DFT results

Calculations on orthorhombic Yb<sub>2</sub>CaO<sub>4</sub> [Pnma] with r2SCAN meta-GGA yield a unit-cell volume of 370.2 Å³, a number of atoms in the cell of 28 and a volume per atom of 13.22 Å³. Calculations on cubic AlPd<sub>2</sub>Li [Fm-3m] with r2SCAN meta-GGA yield a unit-cell volume of 214.1 Å³ and a number of atoms in the cell of 16. With r2SCAN+D4, we obtain for ZrI3 [Pmmn] a unit-cell volume of 636.5 Å³ and a number of formula units Z of 4. With r2SCAN meta-GGA, we obtain for hexagonal AlMnB<sub>4</sub> [P6/mmm] a unit-cell volume (Z = 1) of 50.16 Å³ and a volume per atom of 8.360 Å³. With r2SCAN+rVV10, we obtain for monoclinic Rb<sub>2</sub>NO<sub>2</sub>Br [Cm] a unit-cell volume (Z = 2) of 321.2 Å³. With r2SCAN meta-GGA, we obtain for AgMnF3 [R-3c] a unit-cell volume (hexagonal axes, Z = 6) of 403.8 Å³ and a volume per atom of 13.46 Å³. With r2SCAN meta-GGA, we obtain for hexagonal W<sub>4</sub>SeS<sub>7</sub> [P6<sub>3</sub>mc] a unit-cell volume of 467.0 Å³ and a number of atoms in the cell of 24. Calculations on orthorhombic In<sub>2</sub>BSbAs<sub>2</sub> [Imm2] with PET-MAD-S 1.6 (machine-learned potential) yield a unit-cell volume of 295.6 Å³ and a number of formula units Z of 2. With r2SCAN+rVV10, we obtain for Al5As3S3 [P21] a unit-cell volume of 497.2 Å³, a number of atoms in the cell of 22 and a volume per atom of 22.60 Å³. With r2SCAN+D4, we obtain for rhombohedral BiLiGe<sub>3</sub>Te<sub>5</sub> [R3m] a unit-cell volume (hexagonal axes) of 855.0 Å³ and a number of atoms in the cell of 30. Calculations on cubic lithium orthotantalate [I-43m] with DFT (PBEsol) yield a unit-cell volume (64 atoms) of 591.7 Å³ and a volume per atom of 9.245 Å³. Calculations on cubic NbCo<sub>8</sub>S<sub>8</sub> [Fm-3m] with DFT (PBEsol) yield a unit-cell volume (Z = 4) of 967.0 Å³. Calculations on trigonal AlInSrGe<sub>2</sub> [P3m1] with rev-vdW-DF2 yield a unit-cell volume of 128.6 Å³, a number of atoms in the cell of 5 and a volume per atom of 25.71 Å³. Calculations on YNi4Cu8 [I4/mmm] with r2SCAN meta-GGA yield a unit-cell volume (Z = 2) of 323.7 Å³ and a volume per atom of 12.45 Å³. Calculations on cubic VHf<sub>3</sub>C<sub>4</sub> [Pm-3m] with SevenNet-0 (machine-learned potential) yield a unit-cell volume (8 atoms) of 94.27 Å³. With SevenNet-l3i5 (machine-learned potential), we obtain for Li2BiNbO6 [R-3] a unit-cell volume (hexagonal axes) of 351.9 Å³ and a number of formula units Z of 3. With r2SCAN meta-GGA, we obtain for orthorhombic WSrO<sub>3</sub> [Imma] (remark: doubtful) a unit-cell volume (20 atoms) of 254.1 Å³. With DFT (PBEsol), we obtain for Li3PS4 [P-43m] a unit-cell volume (Z = 1) of 210.7 Å³ and a volume per atom of 26.34 Å³. Calculations on rhombohedral Rh<sub>3</sub>Li<sub>2</sub>NaSe<sub>6</sub> [R-3] with r2SCAN meta-GGA yield a unit-cell volume (hexagonal axes) of 683.3 Å³ and a number of formula units Z of 3. Calculations on C14 Fe<sub>2</sub>Hf [P6<sub>3</sub>/mmc] with r2SCAN meta-GGA yield a unit-cell volume of 174.4 Å³ and a number of atoms in the cell of 12. With PBE+D3, we obtain for cubic MnCo<sub>2</sub>Ge [Fm-3m] a unit-cell volume (16 atoms) of 182.9 Å³. Calculations on NiS [Pmma] with r2SCAN+rVV10 yield a unit-cell volume of 67.04 Å³ and a number of atoms in the cell of 4. Calculations on trigonal Ga<sub>2</sub>In<sub>2</sub>STe<sub>3</sub> [P3m1] with r2SCAN+D3(BJ) yield a unit-cell volume of 245.5 Å³, a number of formula units Z of 1 and a volume per atom of 30.68 Å³. With HSE06+D3, we obtain for LaBiO2I2 [P4mm] a unit-cell volume (6 atoms) of 143.6 Å³ and a volume per atom of 23.94 Å³.